With derived from G0W0@r2SCAN (with r2SCAN's spin-orbit coupling added), we obtain for BaMgBiH (barium magnesium bismuth hydride) (P3m1, no. 156) a calculated absolute difference between the G0W0+SOC band gap and 1.7 eV of 0.24 eV.